According to r2SCAN, BaCaAg$_{17}$ (R3m, #160) has a volume per atom of 20.1 Å³/atom.
At the r2SCAN level, MnNiRhAl (F-43m, #216) shows an imaginary part of the interband dielectric function at 3 eV of 12 and an imaginary part of the interband dielectric function at 5 eV of 8.6.
At the Stillinger-Weber (force field) level, CdHg$_{7}$S$_{5}$Se$_{3}$ (P3m1, #156) (remark: without LO-TO splitting) shows a highest-frequency Γ mode without LO–TO splitting of 361 1/cm.
According to r2SCAN, Cu(O$_{2}$)(SeO$_{3}$) (P2$_{1}$/c, #14) has an electron DOS mass m$_{de}$ of 4.5 m₀, a conduction band effective density of states N$_{c}$ at 300 K of 2.4e+20 cm^-3, an energy distance to the next-lowest conduction band with the same spin orientation of 0.00 eV, an effective mass of a hole (m*$_{h}$) of 6.0 m₀, a valence band DOS mass of 6.7 m₀ and a valence band effective density of states N$_{v}$ at 300 K of 4.3e+20 cm^-3.
According to r2SCAN+rVV10, amorphous Al72Si28 oxide (remark: a learned potential made the glass) has a gravimetric density of 2.944 g/cm^3, a Young's modulus of 129.259 GPa, a ⟨CN_cation⟩ of 4.429, an average bond length of 1.766 Å and a per-atom formation energy of -3.111 eV atom⁻¹.
According to r2SCAN+rVV10, Mo$_{3}$S$_{5}$Te (P31m, #157) has a volumetric mass density of 5.341 g/cm^3, a mean nearest-neighbour (NN) spacing of 2.419 Å, a unit cell dimension a of 5.737 Å, a cell parameter along the c axis of 6.279 Å and a ⟨d$_{NN}$⟩ (Mo site, 6-fold coordination) of 2.491 Å.
At the r2SCAN level, Ag$_{2}$ZnSiSSe$_{3}$ (Cm, #8) (under biaxial strain of +1.2% in the (001) plane) shows a unit cell dimension a of 10.96 Å, a cell parameter along the b axis of 8.339 Å, a cell parameter along the c axis of 8.256 Å, a volumetric mass density of 5.088 g/cm^3, a mean nearest-neighbour (NN) spacing of 2.337 Å and a min. Se–1NN distance of 2.243 Å.
At the r2SCAN+rVV10 with HSE06 band edges level, Ga vacancy in Ga2TeSe4 (I4/m) (in the growth that favours it most) (remark: further charges may be stable) shows an E$_{f}$(q = +3, E$_{F}$ = E$_{VBM}$) of 2.53 eV, an E$_{f}$(q = +1, E$_{F}$ = E$_{VBM}$) of 1.99 eV, an E$_{f}$(q = 0, E$_{F}$ = E$_{VBM}$) of 2.14 eV, an E$_{f}$(q = -1, E$_{F}$ = E$_{VBM}$) of 2.41 eV and an E$_{f}$(q = -2, E$_{F}$ = E$_{VBM}$) of 2.93 eV.
At the r2SCAN level, Sc3MgRh4 (Im-3m) shows a bulk modulus B$_{0}$ of 145 GPa.
At the r2SCAN level, the (0001) surface plane of 6H-Ba$_{4}$Ta$_{2}$O$_{9}$ (P6$_{3}$/m, #176) shows a VBM depth below vacuum of 3.50 eV.
According to r2SCAN, Mg$_{2}$ZnGa$_{8}$ (P4/mmm, #123) has a shear modulus μ of 13.2 GPa, a Young's modulus of 36.8 GPa, a Poisson ratio (ν) of 0.40, a volumetric mass density of 5.66 g/cm^3, an inverse volume compressibility of 59.6 GPa and a universal elastic anisotropy index of 1.6.
According to HSE06, LiGa3SnP4 (R3m) has a calculated energy gap of 1.63 eV.
According to r2SCAN, Sr$_{2}$Pt$_{3}$CuGa$_{4}$ (P-4m2, #115) has a mean Bader effective charge Q$_{B}$ of Sr of 1.43 e, a mean Bader effective charge Q$_{B}$ of Pt of -1.37 e, a mean Bader effective charge Q$_{B}$ of Cu of -0.24 e and a mean Bader effective charge Q$_{B}$ of Ga of 0.37 e.
According to r2SCAN, Ca2Pd4AuAs3 (P-4m2) has a number of 4d electrons per palladium atom in filled states of 9.3, a palladium 4d band centre (filled states only, Fermi level at zero) of -3.33 eV, a number of 5d electrons per gold atom in filled states of 9.8, a gold 5d band centre (filled states only, Fermi level at zero) of -4.40 eV, a number of 4s electrons per arsenic atom in filled states of 1.7 and an arsenic 4s band centre (filled states only, Fermi level at zero) of -11.56 eV.
According to LDA, Ca$_{2}$Cu$_{4}$ZnGe$_{3}$ (P-4m2, #115) has a density of electronic states g(E) within roughly 0.4 eV on either side of the Fermi level of 0.402 states/eV per atom.
According to PBEsol, Si at the P position (Si$_{P}$) (site 4 of 6) in AlB$_{2}$P$_{3}$ (P3m1, #156) (1 in every 18 substituted) has a substitution energy of 1.56 eV.